Simulation summary

| Crystal | Symmetry | Case | Theory | Remark | Result |
|---|---|---|---|---|---|
| LaIr2PdAl4 | R-3m | - | DFT-r2SCAN | - | number of 5d electrons per lanthanum atom in filled states 2.2; DOS-weighted average of E − EF over occupied La 5d states -1.88 eV; number of 4f electrons per lanthanum atom in filled states 0.1; DOS-weighted average of E − EF over occupied La 4f states -1.45 eV; number of 5d electrons per iridium atom in filled states 8.2; DOS-weighted average of E − EF over occupied Ir 5d states -3.17 eV |
| Sc2(SeO3)2(SeO4) | No. 14 | - | r2SCAN with HSE06 band edges | - | p-type doping limit above the VBM 0.92 eV |
| Ba2Ag4InSi3 | No. 115 | - | PET-OMAD-S (machine-learned potential) | - | second-order elastic constant C44 38.36 GPa; Voigt-Reuss-Hill Poisson ratio ν_VRH 0.315; aggregate compressional wave velocity VP 3.907 km s⁻¹; polycrystalline transverse sound velocity 2.031 km s⁻¹; Debye temperature (elastic) 241.1 K |
| Cs4BaSr3Bi4 | No. 121 | +0.8% biaxial strain parallel to (001) | DFT-HSE06 | - | calculated Eg^dir 1.221 eV; ΔE vs. the undeformed cell 0.424 meV/atom; avg. in-plane stress (+ = tension) 0.162 GPa |
| YHfB4 | No. 71 | - | DFT-r2SCAN | - | electron-phonon coupling strength λ 0.266; mean free path of electrons at room temperature 16.60 nm |
| CuTi4S8 | No. 216 | - | DFT-r2SCAN | - | superconducting gap Δ 0.23 meV; superconducting gap spread 110 %; London magnetic penetration depth 120 nm; SC coherence length (ξ) 160 nm; electronic heat capacity coefficient renormalised by electron-phonon coupling 20 mJ/(K² mol of formula units); sum of the spin-up and spin-down DOS at the Fermi energy 0.44 per eV per atom |
| AlSiS | No. 166 | at 600 kelvin | r2SCAN+rVV10 | - | median vg (heat carriers, highest-κ direction) 2.9 km s⁻¹; median lifetime of phonons carrying heat along the best-conducting direction 9.3 ps |
| P63/mmc Mo2GaC(10-10) on Fm-3m CaTe(100) | - | - | r2SCAN+rVV10 with HSE06 band edges | this method failed a lab check: a barrier's change between two metals on one substrate | n-type Schottky barrier 0.978 eV; p-type Schottky barrier 1.05 eV |